- orthorhombic CoPd₅ in Cmmm: r²SCAN largest Co–ligand distance in the first coordination shell 2.733 Å
- monoclinic Co₆Cu₂IrRu₆ in Cm, uniaxially strained by +1.6% along [001]: r²SCAN (remark: not the ground state) largest Co–ligand distance in the first coordination shell 2.658 Å, mean transverse strain ε_trans -0.342 %